compound & space group & theory & E_above_hull [meV atom⁻¹] & cohesive energy of the solid [eV atom⁻¹] & density of states at the Fermi level [per eV per atom] & unrenormalized Sommerfeld coefficient γ$_{0}$ [mJ/(mol K²)] & mass density [g cm⁻³] & formation energy with SOC [eV atom⁻¹] \\
\hline
monoclinic Sr$_{4}$AuSn & C2/c & r2SCAN meta-GGA & 92 & 2.89 & 0.70 & 9.84 & 4.67 & -0.587 \\